DFT results

Formula & Symmetry & Functional & Band gap calculated with r2SCAN including spin-orbit coupling [eV] & Topologically nontrivial band gap (r2SCAN) [eV] \\
\hline
Pb$_{2}$SrAs$_{2}$ & R-3m & r2SCAN with spin-orbit coupling & 0.17 & 0.17 \\
rhombohedral Bi$_{2}$Te$_{3}$ & - & r2SCAN with spin-orbit coupling & 0.10 & 0.00 \\